vdW-DF2 predicts that Ru2VGe in Fm-3m, #225 has an energy of formation of -0.18 eV per atom. WC gives CrPt6Pb in P4/mmm a density of states within about 0.2 eV of the Fermi level of 1.086 states/eV per atom, a spin polarisation near the Fermi level of 55.30 %, a largest spin moment on one atom of 2.523 μB, a magnetocrystalline anisotropy (positive for an easy axis) of 0.469 meV/atom, a magnetocrystalline anisotropy per volume (positive for an easy axis) of 4.800 MJ/m³ and an orbital moment of the most magnetic element of 0.210 μB. In the lab, HfN (Fm-3m) shows a resistivity of 32 μΩ cm (NaCl type). GGA-PBEsol predicts that rock salt HfN in Fm-3m, #225 has a resistivity at 300 K of 11.0 μΩ cm. r²SCAN+rVV10 with HSE06 band edges predicts that substitutional tin on the bismuth site (SnBi) in orthorhombic Bi2Se3 (Wyckoff site 4c, atomic coordinates 0.01, 0.25, 0.17) (remark: further charges may be stable) has a transition level above valence band (+1/-1) of 0.61 eV and a transition level below conduction band (+1/-1) of 0.92 eV.